At the PET-OMat-S (machine-learned potential) level, MnMgTe2 in P-4m2 shows a cell volume of 132.8 Å³ and a number of formula units Z of 1.

At the PET-OMAD-S+D3(BJ) (machine-learned potential) level, CaTe in R-3m shows a cell volume (hexagonal axes, Z = 6) of 457.1 Å³.

According to r2SCAN+rVV10, MnPtCoNi5 in P4/mmm has a cell volume of 91.78 Å³ and a number of atoms in the cell of 8.

At the DFT (PBEsol) level, Rb2GeF6 in P-3m1 shows a cell volume (Z = 1) of 140.9 Å³.

According to DFT (PBEsol), Ni6ZrSi4 in P-6m2 has a cell volume (11 atoms) of 131.5 Å³.

At the DFT (PBE) level, MgCaF4 in Cmcm shows a cell volume of 329.7 Å³ and a number of formula units Z of 4.

At the DFT (PBEsol) level, BaSrC2O6 in Pm shows a cell volume of 142.8 Å³ and a number of atoms in the cell of 10.

At the PET-OMat-S (machine-learned potential) level, WTiO4 in Pc shows a cell volume (Z = 2) of 131.7 Å³.

According to r2SCAN+rVV10, PdLa6Te2 in P-62m has a cell volume of 279.3 Å³ and a number of atoms in the cell of 9.

At the HSE06 hybrid DFT level, HfGa2ZnN4 in Pmn2_1 shows a cell volume of 198.7 Å³ and a number of formula units Z of 2.

According to revPBE+D3, Er in P63/mmc has a cell volume (2 atoms) of 59.34 Å³.

According to r2SCAN+rVV10, Sn2Ga2Ge in I-4 has a cell volume of 546.6 Å³, a number of formula units Z of 4 and a volume per atom of 27.33 Å³.